r2SCAN predicts that a gold substitutional on copper (site 5 of 5) in monoclinic AgCu7 in No. 10 (1 out of 28) has a unit-cell parameter a of 4.491 Å, a b-axis length of 2.616 Å, a length of lattice vector c of 8.610 Å, an average distance from the dopant site to its 12 nearest neighbors of 2.661 Å and a volume change per atom of 1.728 %.